FePd$_2$Pt$_6$ in P4$_2$/mnm, #136
functional: DFT (r2SCAN)
mean Bader basin volume (Fe): 9.6 Å³
mean Bader basin volume (Pd): 13.9 Å³
mean Bader basin volume (Pt): 16.1 Å³

MnHfF6 in C2/m
functional: r2SCAN+U+rVV10
mean Bader basin volume (Mn): 10.4 Å³
mean Bader basin volume (Hf): 9.8 Å³
mean Bader basin volume (F): 14.9 Å³

La$_8$SiTe$_4$S$_3$ in R$\bar{3}$m, #166
functional: r2SCAN+rVV10
mean Bader basin volume (La): 23.9 Å³
mean Bader basin volume (Si): 35.0 Å³
mean Bader basin volume (Te): 41.6 Å³
mean Bader basin volume (S): 29.3 Å³

Sr$_2$MnMoO$_6$ in I4/m, #87
functional: r2SCAN+U
mean Bader basin volume (Sr): 15.7 Å³
mean Bader basin volume (Mn): 7.8 Å³
mean Bader basin volume (Mo): 9.1 Å³
mean Bader basin volume (O): 12.6 Å³

Rh$_5$Pt in Amm2, #38
functional: DFT (r2SCAN)
mean Bader basin volume (Rh): 13.7 Å³
mean Bader basin volume (Pt): 15.6 Å³

MgHfIn in P6$_3$/mmc, #194
functional: DFT (r2SCAN)
mean Bader basin volume (Mg): 6.2 Å³
mean Bader basin volume (Hf): 22.2 Å³
mean Bader basin volume (In): 34.7 Å³

Ag$_3$Au$_2$Zn$_8$ in R$\bar{3}$m, #166
functional: DFT (r2SCAN)
mean Bader basin volume (Ag): 18.4 Å³
mean Bader basin volume (Au): 21.4 Å³
mean Bader basin volume (Zn): 13.7 Å³

Pt$_9$InGa$_2$ in P4/mmm, #123
functional: DFT (r2SCAN)
mean Bader basin volume (Pt): 16.8 Å³
mean Bader basin volume (In): 12.7 Å³
mean Bader basin volume (Ga): 10.3 Å³

V$_3$FeRh$_2$ in Cmmm, #65
functional: DFT (r2SCAN)
mean Bader basin volume (V): 10.2 Å³
mean Bader basin volume (Fe): 14.1 Å³
mean Bader basin volume (Rh): 17.8 Å³

BaSrIr in P2$_1$/m, #11
functional: r2SCAN+rVV10
mean Bader basin volume (Ba): 48.0 Å³
mean Bader basin volume (Sr): 35.5 Å³
mean Bader basin volume (Ir): 36.3 Å³

SrMg$_2$Zn$_2$Sn$_2$ in R$\bar{3}$m, #166
functional: DFT (r2SCAN)
mean Bader basin volume (Sr): 22.0 Å³
mean Bader basin volume (Mg): 6.8 Å³
mean Bader basin volume (Zn): 22.7 Å³
mean Bader basin volume (Sn): 42.5 Å³

La3Ti2O4N3 in I-4m2
functional: DFT (r2SCAN)
mean Bader basin volume (La): 18.3 Å³
mean Bader basin volume (Ti): 7.0 Å³
mean Bader basin volume (O): 13.0 Å³
mean Bader basin volume (N): 12.9 Å³

Ca$_3$Sb$_2$F in Pnma, #62
functional: r2SCAN+rVV10
mean Bader basin volume (Ca): 14.6 Å³
mean Bader basin volume (Sb): 50.3 Å³
mean Bader basin volume (F): 14.7 Å³

TlMn2InCl6 in C2/c
functional: r2SCAN+U+rVV10
mean Bader basin volume (Tl): 30.2 Å³
mean Bader basin volume (Mn): 14.3 Å³
mean Bader basin volume (In): 28.4 Å³
mean Bader basin volume (Cl): 32.7 Å³

CuCr$_4$O$_{12}$ in C2, #5
functional: r2SCAN+U
mean Bader basin volume (Cu): 9.4 Å³
mean Bader basin volume (Cr): 7.4 Å³
mean Bader basin volume (O): 15.9 Å³

Ca2Ce3PuN6 in C2/m
functional: DFT (r2SCAN)
mean Bader basin volume (Ca): 12.6 Å³
mean Bader basin volume (Ce): 17.3 Å³
mean Bader basin volume (Pu): 18.2 Å³
mean Bader basin volume (N): 15.8 Å³